First-principles data

With HSE06, we obtain for orthorhombic Al₁₀Ge₂O₁₉ (space group Cmc2₁) a total moment μ_tot of 0.00 μB per formula unit.
With r2SCAN+rVV10, we obtain for orthorhombic ThBa₂Te₄ (space group Cmmm) a total moment μ_tot of 0.00 μB per formula unit.
Calculations on tetragonal Cr₇Ge (space group P4̄m2) with r²SCAN yield a total moment μ_tot of 2.04 μB per formula unit.
With r²SCAN, we obtain for YZn2In (space group Fm-3m) a total moment μ_tot of 0.00 μB per formula unit.
Calculations on monoclinic PtTe₂ (space group P2₁/c) with r²SCAN yield a total moment μ_tot of 0.00 μB per formula unit.
With r²SCAN, we obtain for Ba5Ga (space group P-62m) a total moment μ_tot of 0.00 μB per formula unit.
With PBEsol+SOC, we obtain for D019 Fe₃Ge (space group P6₃/mmc) a total moment μ_tot of 6.5 μB per formula unit.
Calculations on tetragonal Bi₂NiMn₄ (space group I4/mcm) with r²SCAN yield a total moment μ_tot of 16.00 μB per formula unit.